DFT results

Formula, Symmetry, Method, Result
FeSn2V3(PO4)6, #1, r2SCAN+U, average net Bader charge per Fe atom 2.03 e; average net Bader charge per Sn atom 1.56 e; average net Bader charge per V atom 2.27 e; average net Bader charge per P atom 3.90 e; average net Bader charge per O atom -1.47 e
Pd5Ag7, C2/m, r²SCAN, average net Bader charge per Pd atom -0.15 e; average net Bader charge per Ag atom 0.10 e
RhPdGe2, #11, r²SCAN, average net Bader charge per Rh atom -0.45 e; average net Bader charge per Pd atom -0.34 e; average net Bader charge per Ge atom 0.40 e
AgRhO3, #51, r²SCAN, average net Bader charge per Ag atom 0.93 e; average net Bader charge per Rh atom 1.67 e; average net Bader charge per O atom -0.87 e
BiNiO3, R3, r2SCAN+U, average net Bader charge per Bi atom 1.98 e; average net Bader charge per Ni atom 1.44 e; average net Bader charge per O atom -1.14 e
SnTa2Te4, #14, r2SCAN+rVV10, average net Bader charge per Sn atom 0.05 e; average net Bader charge per Ta atom 1.13 e; average net Bader charge per Te atom -0.58 e
Pr2Cu2O5, #55, r2SCAN+U, average net Bader charge per Pr atom 2.19 e; average net Bader charge per Cu atom 1.09 e; average net Bader charge per O atom -1.31 e
KGdCu2F8, #97, r2SCAN+U, average net Bader charge per K atom 0.90 e; average net Bader charge per Gd atom 2.38 e; average net Bader charge per Cu atom 1.42 e; average net Bader charge per F atom -0.76 e
TbNi12B6, #166, r²SCAN, average net Bader charge per Tb atom 1.78 e; average net Bader charge per Ni atom -0.01 e; average net Bader charge per B atom -0.28 e
La5Cu4As4O4Cl2, #139, r²SCAN, average net Bader charge per La atom 1.97 e; average net Bader charge per Cu atom 0.14 e; average net Bader charge per As atom -0.86 e; average net Bader charge per O atom -1.34 e; average net Bader charge per Cl atom -0.79 e
SrCaGa4, Immm, r²SCAN, average net Bader charge per Sr atom 1.37 e; average net Bader charge per Ca atom 1.42 e; average net Bader charge per Ga atom -0.70 e
C5H6OS, P212121, r2SCAN+rVV10, average net Bader charge per C atom 0.08 e; average net Bader charge per H atom 0.08 e; average net Bader charge per O atom -1.17 e; average net Bader charge per S atom 0.29 e
ScZrPd3, #12, r²SCAN, average net Bader charge per Sc atom 1.58 e; average net Bader charge per Zr atom 1.59 e; average net Bader charge per Pd atom -1.06 e
C30H24CoN4O14, #2, r2SCAN+rVV10, average net Bader charge per N atom -0.72 e; average net Bader charge per H atom 0.26 e; average net Bader charge per Co atom 1.45 e; average net Bader charge per C atom 0.34 e; average net Bader charge per O atom -1.08 e
Mg2HfNbN4, #10, r²SCAN, average net Bader charge per Mg atom 1.73 e; average net Bader charge per Hf atom 2.30 e; average net Bader charge per Nb atom 2.17 e; average net Bader charge per N atom -1.98 e
EuCuTeO6, #163, r²SCAN, average net Bader charge per Eu atom 2.22 e; average net Bader charge per Cu atom 1.49 e; average net Bader charge per Te atom 3.44 e; average net Bader charge per O atom -1.19 e
La2H4S, #166, r²SCAN, average net Bader charge per La atom 1.89 e; average net Bader charge per H atom -0.62 e; average net Bader charge per S atom -1.29 e
YPdSn2, #129, r²SCAN, average net Bader charge per Y atom 1.71 e; average net Bader charge per Pd atom -1.17 e; average net Bader charge per Sn atom -0.27 e
InOF-1 (C16H8In2O10), -, r2SCAN+rVV10, average net Bader charge per In atom 2.11 e; average net Bader charge per H atom 0.21 e; average net Bader charge per C atom 0.42 e; average net Bader charge per O atom -1.26 e
ScInIrO6, P-31c, r²SCAN, average net Bader charge per Sc atom 2.11 e; average net Bader charge per In atom 2.05 e; average net Bader charge per Ir atom 2.27 e; average net Bader charge per O atom -1.07 e
NiZn3, I4/mmm, r²SCAN, average net Bader charge per Ni atom -0.30 e; average net Bader charge per Zn atom 0.10 e
AgCuP2S6, #15, r²SCAN, average net Bader charge per Ag atom 0.47 e; average net Bader charge per Cu atom 0.58 e; average net Bader charge per P atom 1.46 e; average net Bader charge per S atom -0.66 e
Rb7NaZn2O6, P-1, r²SCAN, average net Bader charge per Rb atom 0.79 e; average net Bader charge per Na atom 0.85 e; average net Bader charge per Zn atom 1.03 e; average net Bader charge per O atom -1.41 e
CaPd4Ag, #216, r²SCAN, average net Bader charge per Ca atom 1.43 e; average net Bader charge per Pd atom -0.37 e; average net Bader charge per Ag atom 0.04 e